First-principles data

r²SCAN run on tetragonal HfCoRu2C (hafnium cobalt ruthenium carbide) (space group P4/mmm), 99Ru Mössbauer resonance finished: Ru Mössbauer isomer shift with respect to ruthenium metal = -0.27 mm/s, quadrupole coupling eQV_zz at the Ru site = -0.35 mm/s, electric field gradient (EFG) V_zz at ruthenium nuclei = -4.49 ×10²¹ V/m², η of the EFG at Ru = 0.52
r²SCAN run on tetragonal Ni5RuPt4 intermetallic (space group P4/mmm), 99Ru Mössbauer resonance finished: Ru Mössbauer isomer shift with respect to ruthenium metal = -0.02 mm/s, quadrupole coupling eQV_zz at the Ru site = 0.02 mm/s, electric field gradient (EFG) V_zz at ruthenium nuclei = 0.26 ×10²¹ V/m², η of the EFG at Ru = 0.00
r²SCAN run on cubic ZrNiRuGa intermetallic (space group F-43m), 99Ru Mössbauer resonance finished: Ru Mössbauer isomer shift with respect to ruthenium metal = -0.27 mm/s, quadrupole coupling eQV_zz at the Ru site = 0.00 mm/s
r²SCAN run on Li3Ru2O6 (space group C2/m), 99Ru Mössbauer spectrum finished: Ru Mössbauer isomer shift with respect to ruthenium metal = -0.09 mm/s, quadrupole coupling eQV_zz at the Ru site = 0.57 mm/s, electric field gradient (EFG) V_zz at ruthenium nuclei = 7.34 ×10²¹ V/m², η of the EFG at Ru = 0.57
r²SCAN run on tetragonal Sr2RuPt3Ge4 (strontium ruthenium platinum germanide) (space group P-4m2), 99Ru Mössbauer resonance finished: Ru Mössbauer isomer shift with respect to ruthenium metal = -0.55 mm/s, quadrupole coupling eQV_zz at the Ru site = -0.15 mm/s, electric field gradient (EFG) V_zz at ruthenium nuclei = -1.96 ×10²¹ V/m², η of the EFG at Ru = 0.00
r2SCAN+rVV10 run on K2RuONBr5 (space group Pnma), 99Ru Mössbauer spectrum finished: Ru Mössbauer isomer shift with respect to ruthenium metal = -0.39 mm/s, quadrupole coupling eQV_zz at the Ru site = 0.27 mm/s, electric field gradient (EFG) V_zz at ruthenium nuclei = 3.55 ×10²¹ V/m², η of the EFG at Ru = 0.08
r²SCAN run on hexagonal Zr2Fe3Ru intermetallic (space group P63/mmc), 99Ru Mössbauer resonance finished: Ru Mössbauer isomer shift with respect to ruthenium metal = 0.14 mm/s, quadrupole coupling eQV_zz at the Ru site = -0.44 mm/s, electric field gradient (EFG) V_zz at ruthenium nuclei = -5.71 ×10²¹ V/m², η of the EFG at Ru = 0.00
r²SCAN run on monoclinic Fe2CoRuSb8 (iron cobalt ruthenium antimonide) (space group P2/m), 99Ru Mössbauer resonance finished: Ru Mössbauer isomer shift with respect to ruthenium metal = -0.55 mm/s, quadrupole coupling eQV_zz at the Ru site = 1.09 mm/s, electric field gradient (EFG) V_zz at ruthenium nuclei = 14.1 ×10²¹ V/m², η of the EFG at Ru = 0.70